Task: estimate the HSE06 with spin-orbit coupling where it matters, at 300 K result for TeO3 in Cmcm (carriers: electrons).
Answer: density-of-states mass of the electrons in HSE06 0.57 mₑ

Q: What does HSE06 with spin-orbit coupling where it matters, at 300 K give for V3MoO6 in R3 (remark: without spin-orbit coupling)?
A: The density-of-states mass of the electrons in HSE06 is 2.97 mₑ.

Task: estimate the HSE06 with spin-orbit coupling where it matters, at 300 K result for Ca2Ta2O7 in Fd-3m.
Answer: density-of-states mass of the electrons in HSE06 1.33 mₑ